Calculated properties

At the BEEF-vdW, on RPBE's structures level, the cubic CN3Ti4(100) surface [#221] shows a ΔE_ads of O* (DFT, BEEF-vdW) of -0.52 eV.

According to hybrid DFT (HSE06), the triclinic CuF6Ru(10-1) surface [#2] (terminated by a half layer of F over 2 F and CuRu, from the bulk band edges) has an E_vac − E_CBM of 5.77 eV.

At the DFT (r2SCAN) level, the tetragonal CFeGaY2(001) surface [#123] (terminated by FeGa over Y2C) shows an electron work function of 4.15 eV.

At the DFT (r2SCAN) level, tetragonal Mg9Pt2Sr [#141] shows an unscreened intraband plasma energy of 3.44 eV, a lowest bare plasma energy over all polarisations of 3.18 eV, a lowest volume plasmon energy Ep of 10.83 eV, a localized surface plasmon resonance quality factor −ε1/ε2 at 633 nm of 1.1, a solar-weighted absorptance of an optically thick sample of 25 % and a VLT (10 nm film) of 31 %.

According to hybrid DFT (HSE06), tetragonal HgMgP4Si2 [#82] has a calculated direct gap Eg^dir of 2.21 eV, a calculated electronic band gap Eg with SOC included of 2.19 eV, a mass per unit volume of 4.02 g/cm³ and an energy relative to competing phases of -5 meV atom⁻¹.

According to r²SCAN+rVV10, orthorhombic Ni2S5Y2 [#36] has a ΔEf of -1.50 eV/atom.

According to GW (G₀W₀@HSE06), hexagonal AlIn3O6 [#187] (+1.6% uniaxial strain along [11-20], other dimensions held) has a calculated Eg^dir of 3.615 eV.

At the r²SCAN with the coupling to phonons level, CaCu6Ge2 [P4/mmm] shows an electronic specific heat coefficient γ calculated with r2SCAN of 7.44 mJ/(mol K²).